Simulation summary

Formula; Space group; Theory; Result
BaSrZrGeO₆; F4̄3m, No. 216; DFT (r2SCAN); "unit cell volume 515.2 Å³; number of atoms in the cell 40"
Mo₂Ru; P4/mmm, No. 123; r2SCAN+SOC; "volume of the unit cell 90.47 Å³; number of formula units Z 2"
CuAu-ordered Ga₂AsSb; P4̄m2, No. 115; PBE+D3(BJ); "unit cell volume 104.4 Å³; number of atoms in the cell 4; volume per atom 26.09 Å³"
Pd₃Ni₃Mn₂N₂; P4mm, No. 99; DFT (PBE); "unit cell volume 126.6 Å³; number of atoms in the cell 10; volume per atom 12.66 Å³"
Li3Ru2F12; Cmm2; r2SCAN+rVV10; "conventional cell volume 382.5 Å³; number of formula units Z 2"
Ga2AlAs3; P3m1; DFT (PBEsol); unit cell volume (Z = 1) 136.7 Å³
Li₄SrSb₂; R3̄m, No. 166; hybrid DFT (HSE06); "cell volume (hexagonal axes) 483.4 Å³; number of formula units Z 3"
SnGe2Te2Se; P1; DFT (PBEsol); "volume of the unit cell 319.8 Å³; number of formula units Z 2; volume per atom 26.65 Å³"
Co₂Si₃; Pcca, No. 54; DFT (r2SCAN); unit cell volume (Z = 4) 234.2 Å³
TaRuRhAl; I4̄m2, No. 119; DFT (r2SCAN); "cell volume (Z = 2) 117.5 Å³; volume per atom 14.68 Å³"
CuAu₂AsSe₄; I4̄2m, No. 121; TM; "unit cell volume (Z = 2) 378.9 Å³; volume per atom 23.68 Å³"
AlBP₂; P3m1, No. 156; DFT (r2SCAN); "unit cell volume 63.83 Å³; number of formula units Z 1"
CoNiAl₂; Fm3̄m, No. 225; DFT (PBEsol); unit cell volume (16 atoms) 184.2 Å³
theta-manganese mononitride; I4/mmm, No. 139; DFT (r2SCAN); "volume of the unit cell 36.88 Å³; number of formula units Z 2"
AgAu₃Bi₄O₈; Imm2, No. 44; DFT (r2SCAN); unit cell volume (32 atoms) 576.8 Å³
Sc₄Cu₄Al₄InSn₃; Immm, No. 71; hybrid DFT (HSE06); "volume of the unit cell 577.6 Å³; number of atoms in the cell 32"